First-principles data

compound	space group	system	functional	mean isomer shift against a source of ¹⁸⁹Ir [mm/s]
Er2Os3Ga10	P4/mbm	189Os Mössbauer spectrum	r2SCAN meta-GGA	0.69